Computed values

| Compound | Space group | System | Theory | Result |
|---|---|---|---|---|
| Ca2Pt2Ga | C2/c | - | r²SCAN | T_c (μ* = 0.10) 0.00 K; T_c (μ* = 0.16) 0.00 K |
| La2Ni3Si5 | Ibam | - | r²SCAN | plasma frequency ω_p 3.19 eV; root mean square (RMS) electron velocity on the Fermi surface 4.58 ×10⁵ m/s; ρ·λ 24.0 ×10⁻¹⁶ Ω m²; minimum unscreened plasma frequency 2.40 eV; maximum plasma frequency 3.63 eV; best-axis ρλ 19.1 ×10⁻¹⁶ Ω m² |
| trigonal TlPbErCl₆ | P-31c | - | r²SCAN+rVV10 shifted to the HSE06 gap | RI (long-wavelength limit) 1.86; high-frequency relative permittivity 3.48; optical constant n at 589 nm 1.91; static electronic birefringence 0.051; optical birefringence at 589 nm 0.056; reciprocal dispersive power 25 |
| Ca3Au2Sb2 | C2/m | - | r²SCAN+rVV10 | Ca 3d projected DOS at the Fermi level (states/eV per Ca atom) 0.23; Au 5d projected DOS at the Fermi level (states/eV per Au atom) 0.055; Sb 5s projected DOS at the Fermi level (states/eV per Sb atom) 0.021; Sb 5p projected DOS at the Fermi level (states/eV per Sb atom) 0.47 |
| tetragonal Sr₂CaBiN | P4/mmm | at 300 K | r²SCAN+rVV10 | phonon frequency below which 50% of the heat is carried 74 cm⁻¹; phonon frequency below which 90% of the heat is carried 298 cm⁻¹ |
| monoclinic Ca₂PdAg | P2₁/m | - | r²SCAN | stiffness coefficient c46 -0.6 GPa |
| orthorhombic Tb₂Ir₂Cu | Immm | (1 1 2)-oriented surface | r²SCAN | E_vac − E_F 3.56 eV |
| S-phase MgCuAl₂ | - | - | r²SCAN | electric field gradient V_zz at Mg 1.49 ×10²¹ V/m²; EFG asymmetry parameter η at the Mg site 0.96; magnitude of the Mg quadrupole coupling constant 7.15 MHz; highest zero-field quadrupole resonance frequency of the Mg nuclei 1.90 MHz; electric field gradient V_zz at Cu -0.89 ×10²¹ V/m²; EFG asymmetry parameter η at the Cu site 0.49 |
| orthorhombic Rh₂Sb | Pnma | - | r²SCAN | TCR at room temperature 0.35 % per K; 77 K resistivity 13 μΩ·cm; 8 nm wire resistivity at room temperature along the best of three axes 71 μΩ·cm; current-weighted carrier mean free path ℓ (300 K) 3.5 nm; Drude lifetime τ_D at room temperature 12 fs; carrier thermal conductivity at room temperature according to the Wiedemann–Franz law 11 W/(m·K) |
| trigonal Hf₃S₅Te | P31m | 2D slab, 1 layer | HSE06+D3 | energy of cleavage 0.22 J/m² |
| 10H-silicon carbide | P3m1 | - | derived from AMSET without the carriers' screening of phonons (r²SCAN's bands fitted to HSE06's, with spin-orbit coupling), and from the phonons' Boltzmann equation (r²SCAN) | figure of merit zT at 600 K and optimal hole doping, with κ_l scaled from its 300 K value 0.0063 |
| tetragonal MgPt₂Au | I4/mmm | - | r²SCAN | unscreened Drude plasma energy 5.94 eV; −Re(ε)/Im(ε) at a wavelength of 633 nm 0.45; solar absorptance α_s (opaque) 35 %; visible light transmission (VLT) through a 10 nm film 28 %; hyperbolic spectral bandwidth Δ(ħω) 0.00 eV; mean imaginary part of the interband dielectric function from 800 to 2500 nm 36 |